Calculated properties

AM05 gives MnCoGe [I4mm, #107] (remark: another spin order may be lower) a total spin moment per formula unit of 2.85 μB.
r²SCAN predicts that Os6Ir [Pnma, #62] has a total spin moment per formula unit of 0.00 μB.
r²SCAN+rVV10 predicts that CdI2-type MnI2 has a total spin moment per formula unit of 0.00 μB.
r²SCAN predicts that CrB-type MnB has a total spin moment per formula unit of 2.09 μB.
PBE+U gives Ba2CuCo2O5 [Immm, #71] a total spin moment per formula unit of 0.00 μB.
r²SCAN predicts that ScCoInAl4 [P4/mmm, #123] has a total spin moment per formula unit of 0.00 μB.
r²SCAN gives YCrMnSi2 [I-4m2] a total spin moment per formula unit of 0.3 μB.
PBEsol gives CsC4Bi [P-3m1, #164] a total spin moment per formula unit of 0.00 μB.
r²SCAN gives Y2FeAl2Ga4 [I4/mmm, #139] (remark: another spin order may be lower) a total spin moment per formula unit of 2.03 μB.
r²SCAN predicts that Ba2PbTiO6 [Pc, #7] has a total spin moment per formula unit of 0.00 μB.
PBE+U predicts that BaCoAlF7 [C2/c, #15] (remark: another spin order may be lower) has a total spin moment per formula unit of 3.0 μB.
r²SCAN+rVV10 gives CoRhSi2 [P21, #4] a total spin moment per formula unit of 0.00 μB.
r²SCAN predicts that Zr2O2Te [I4/mmm, #139] has a total spin moment per formula unit of 0.00 μB.
r²SCAN gives Mn2FeNiN [P4/mmm, #123] a total spin moment per formula unit of 10.58 μB.
r²SCAN gives Ti4GeSb2 [I4/mcm, #140] (remark: the magnetic order is undecided) a total spin moment per formula unit of 0.00 μB.
r²SCAN+rVV10 predicts that Ta2NiTe3 [P21/m, #11] has a total spin moment per formula unit of 0.00 μB.
r²SCAN+rVV10 gives NaBaAs [P4/nmm] a total spin moment per formula unit of 0.00 μB.
r²SCANh gives Ga17O16(AsPO6)(AsO4)5 [P1] a total spin moment per formula unit of 0.00 μB.
PBE gives Ta2Ru5SnB2 [P4/mbm, #127] a total spin moment per formula unit of 0.00 μB.
r²SCAN predicts that NaBa2CoN3 [P21/m, #11] has a total spin moment per formula unit of 0.00 μB.
r²SCAN gives NdMnSbO [P4/nmm, #129] (remark: 4f moments left out) a total spin moment per formula unit of 0.00 μB.
PBE gives Lu3Ni4Ir2B3 [C2] a total spin moment per formula unit of 0.00 μB.
PBE gives Ba2BiVO6 [P4/mmm, #123] (remark: another spin order may be lower) a total spin moment per formula unit of 0.68 μB.
r²SCAN predicts that HfTiAs [I4/mmm] has a total spin moment per formula unit of 0.00 μB.